First-principles data

According to r2SCAN+U, MgFeCrO4 [Imma] has a net moment per formula unit of 2.00 μB.
At the r2SCAN+rVV10 level, CuGa5Se4 [I-4] shows a magnetic moment per formula unit of 0.00 μB.